Computed values

* tetragonal BaHI (space group P4/nmm): HSE06@PBE calculated band gap 3.6 eV
* trigonal bismuth tin telluride BiSn₄Te₇ (space group P3̄m1): r2SCAN+rVV10 states at Fermi level with spin-orbit coupling 0.38 per eV per atom
* orthorhombic intermetallic Mg₆Zn₅Sn (space group Immm): DFT (r2SCAN) reflectance (450 nm) 81 %, reflectance (550 nm) 77 %, reflectance (633 nm) 74 %, reflectance (650 nm) 72 %
* orthorhombic intermetallic YAu (space group Cmcm): DFT (r2SCAN) density 9.98 g/cm³, energy above competing phases -92 meV/atom, cohesive energy 4.73 eV/atom, states at Fermi level 0.71 per eV per atom
* hexagonal lanthanum rhodium indium germanide La₃Rh₂In₃Ge (space group P6̄2m): DFT (r2SCAN) interband ε2 (0.5 eV) 51, interband ε2 (0.75 eV) 37, interband ε2 (1 eV) 32, interband ε2 (1.25 eV) 29, interband ε2 (1.5 eV) 25, interband ε2 (2 eV) 27
* tetragonal manganese iron fluoride MnFe₂F₈ (space group I4̄2m): r2SCAN+U gap slope with pressure -62.7 meV/GPa, calculated gap slope with log volume 6.48 eV, calculated least direct gap slope with log volume 6.45 eV, log moment slope with log volume 0.09, hydrostatic bulk modulus 103 GPa
* VNi5As (space group P4/mmm): PET-OMat-S (machine-learned potential) shear modulus (Hill average) 67.93 GPa, Young's modulus (Hill average) 179.7 GPa, elastic constant C11 230.4 GPa, elastic constant C12 135.4 GPa, elastic constant C13 139.4 GPa, elastic constant C33 229.2 GPa
* orthorhombic rubidium iron sulfide RbFeS₂(010) surface (space group Immm), S-terminated, with Rb₂Fe₂S₂ beneath, from the bulk band edges: r2SCAN+rVV10 surface electron affinity 3.9 eV